r²SCAN run on CrNO9RbU in P21/c, monoclinic finished: mean Bader basin volume (Rb) = 27.0 Å³, mean Bader basin volume (Cr) = 7.4 Å³, mean Bader basin volume (U) = 14.7 Å³, mean Bader basin volume (N) = 6.1 Å³, mean Bader basin volume (O) = 17.5 Å³
r²SCAN run on CaCuF4 in Cmc21, orthorhombic finished: energy above hull = 92 meV/atom, cohesive energy = 4.55 eV/atom, density = 3.87 g/cm³
HSE06 run on Ag2CdGeS4 in I-4, tetragonal, +2.25% biaxial strain in the (001) plane finished: volume = 23.6 Å³/atom
r2SCAN with spin–orbit coupling run on In3O7V in Cmcm, orthorhombic finished: undoped Seebeck coefficient (a, 900 K) = 83 μV/K, undoped Seebeck coefficient (b, 900 K) = -148 μV/K, undoped Seebeck coefficient (c, 900 K) = -751 μV/K
r2SCAN+rVV10 run on CrNbS5 in P21/m finished: volume = 18.7 Å³/atom
r2SCAN+U run on Ca2MnCr2O8·2H2O in P-1, triclinic finished: electron mass (at 12° from [101]) = 6.6 m_e, electron mass (at 3° from b) = 18 m_e
revPBE+D3 run on CsCl-type IrZr finished: energy of formation = -0.79 eV/atom
SCAN run on NaMgSCl in Pnma finished: volume = 22.0 Å³/atom
r²SCAN run on Ga2MgN4Sn in I-42m, tetragonal finished: net moment = 0.00 μB/atom
r²SCAN run on Lu4O12Zr3 in P1, triclinic (remark: signs depend on the cell's orientation) finished: Pockels coefficient (r33) = -0.63 pm/V, Pockels coefficient (r32) = 0.62 pm/V, Pockels coefficient (r51) = -0.61 pm/V, Pockels coefficient (r22) = -0.42 pm/V, Pockels coefficient (r43) = -0.19 pm/V, Pockels coefficient (r52) = -0.17 pm/V
r²SCAN run on AgIn3 in Pm-3m, cubic finished: states at the Fermi level per eV per atom of its element (Ag 4d) = 0.052, states at the Fermi level per eV per atom of its element (In 5s) = 0.096, states at the Fermi level per eV per atom of its element (In 5p) = 0.32
r²SCAN run on C3Nb4P3Ti2 in C2/c, monoclinic finished: mean Bader charge (Ti) = 1.61 e, mean Bader charge (Nb) = 1.58 e, mean Bader charge (C) = -1.88 e, mean Bader charge (P) = -1.29 e
r²SCAN run on GeO5SnSr in C2/c, monoclinic, at 600 K finished: frequency below which heat is carried (50%) = 65 cm-1, frequency below which heat is carried (90%) = 272 cm-1
HSE06 run on O4PbU in Pbcm, orthorhombic, point defect Cl_O, site 8e at 0.3 0.09 0.58 finished: transition level above valence band (+1/0) = 1.65 eV, transition level below conduction band (+1/0) = 1.49 eV
r²SCAN run on Eu2BrClF2 in P4mm finished: electron mass (in the ab plane) = 0.52 m_e, electron mass (along c) = 1.1 m_e
r²SCAN run on film of HfNi2Si2 on ZnS(110) finished: interface energy = 0.89 J/m²
r2SCAN with spin–orbit coupling run on CaSb2Te4 in R-3m, rhombohedral (remark: The undoped crystal's own electrons and holes change the coefficient by 10 μV/K or more up to 10¹⁸ per cm³ at 600 K and up to 10¹⁹ at 900 K, and the second set's often at heavier doping and lower temperature too. Those values, of which some even have their sign reversed, hang on the gap, and on giving electrons and holes the same relaxation time. r2SCAN usually makes a gap too narrow. HSE06 gives these bands a gap of 0.53 eV) finished: undoped conductivity over relaxation time (a, 300 K) = 0.0011 ×10¹⁸ per Ω m s, undoped conductivity over relaxation time (a, 600 K) = 0.10 ×10¹⁸ per Ω m s, undoped conductivity over relaxation time (a, 900 K) = 0.57 ×10¹⁸ per Ω m s, undoped conductivity over relaxation time (c, 300 K) = 0.00022 ×10¹⁸ per Ω m s, undoped conductivity over relaxation time (c, 600 K) = 0.018 ×10¹⁸ per Ω m s
r²SCAN run on K4CuAgSbBi in Cm finished: shortest distance from Ag to its first shell of neighbours = 2.691 Å, longest distance from Ag to its first shell of neighbours = 3.291 Å
r2SCAN+rVV10 run on Ti(IO3)4 in P-1 finished: nearest neighbours (I–O) = 1.78 Å, nearest neighbours (Ti–O) = 1.92 Å
r2SCAN+U run on Ba2F11RbV2 in I4/mmm, tetragonal finished: Curie Weiss temperature = -51 K
r2SCAN+rVV10 run on BiS in Cm finished: states at Fermi level with spin-orbit coupling = 0.11 per eV per atom
r²SCAN run on BiMg2O6P in Pnma, orthorhombic finished: energy above hull = 0.0 meV/atom, cohesive energy = 5.11 eV/atom, density = 5.20 g/cm³, formation energy with spin-orbit coupling = -2.453 eV/atom
r2SCAN+U run on BaKMnO4 in Pnma, orthorhombic finished: energy of formation = -2.24 eV/atom
r²SCAN run on CCo4Mn2Sn2 in I4/mmm, tetragonal finished: nearest neighbours (Co–C) = 1.92 Å, nearest neighbours (Mn–C) = 2.04 Å, nearest neighbours (Co–Sn) = 2.67 Å